Simulation summary

crystal & space group & method & N_3d(E$_{F}$) of Ca in states/(eV·Ca atom) & N_3d(E$_{F}$) of Ni in states/(eV·Ni atom) & N_6s(E$_{F}$) of Bi in states/(eV·Bi atom) & N_6p(E$_{F}$) of Bi in states/(eV·Bi atom) \\
\hline
tetragonal CaNiBi$_{2}$ & P4/nmm, no. 129 & r2SCAN+rVV10 & 0.36 & 0.78 & 0.025 & 0.51 \\